DFT results

Formula; Space group; System; Method; Remark; Result
orthorhombic Ti6MoNi5; Immm, orthorhombic; -; r²SCAN; -; "Ti 3d electron count per atom (filled states) 2.9; band center ε_3d − EF of occupied Ti states -2.24 eV; Mo 4d electron count per atom (filled states) 5.7; band center ε_4d − EF of occupied Mo states -2.15 eV; Ni 3d electron count per atom (filled states) 8.8; band center ε_3d − EF of occupied Ni states -2.59 eV"
orthorhombic NiCuAl2; Imm2, orthorhombic; -; EAM (force field); doubtful: it relaxed to a cell whose proportions differ from the given one's by over 8%; "G_VRH 22.45 GPa; VRH-averaged elastic modulus E 61.06 GPa; Poisson's ratio (Hill) 0.360; longitudinal acoustic velocity (polycrystalline average) 4.440 km s⁻¹; transverse wave speed cT in a polycrystalline solid 2.077 km s⁻¹; Debye temperature from elastic constants 288.5 K"
orthorhombic K3CuSn4; Pmmn, orthorhombic; -; HSE; -; theoretical band-gap energy 0.88 eV
monoclinic AgCuInF6; C2/c, monoclinic; (001) surface, a half-occupied layer of Ag termination above F; r²SCAN; -; Cu magnetic moment (topmost sites, within atomic spheres) 0.77 μ_B